{"formula": "Cs3B6H12S4Br", "sg": "P63mc", "xc": "r2SCAN", "ab-plane hole mass [m₀]": 17, "effective mass of holes in the c direction [m₀]": 9.5}
{"formula": "BaInMoF6", "sg": "P-3", "xc": "r²SCAN+U", "ab-plane hole mass [m₀]": 3.4, "effective mass of holes in the c direction [m₀]": 4.5}
{"formula": "C5H11NO", "sg": "Fdd2", "xc": "r²SCAN+rVV10", "mh* along b [m₀]": 2.9, "effective mass of holes in the c direction [m₀]": 2.9, "hole mass along the a-axis [m₀]": 5.2}
{"formula": "calcium carbonate", "sg": "P21", "xc": "r2SCAN", "effective mass of holes in a direction inclined at 6° to [10−1] [m₀]": 2.2, "mh* along b [m₀]": 3.5, "effective mass of holes in a direction inclined at 21° to [101] [m₀]": 23}
{"formula": "Sr2InAlS5", "sg": "Cmc21", "xc": "r2SCAN", "hole mass along the a-axis [m₀]": 1.3, "effective mass of holes in the c direction [m₀]": 3.6, "mh* along b [m₀]": 6.8}